Calculated properties

Formula & Symmetry & Theory & Result \\
\hline
ClH$_3$Si & Cmc2$_1$, orthorhombic & r²SCAN+D4 & unit cell volume (20 atoms) 321.4 Å³ \\
O$_5$SbTa & C2, monoclinic & HSE06 & cell volume V (Z = 4) 329.0 Å³; volume per atom 11.75 Å³ \\
HfSb$_2$ScTi$_2$ & I4mm, tetragonal & r2SCAN & cell volume V 245.6 Å³; number of atoms in the cell 12; volume per atom 20.47 Å³ \\
Nb2SnSe6 & C2/m & r²SCAN+rVV10 & unit cell volume (18 atoms) 433.6 Å³; volume per atom 24.09 Å³ \\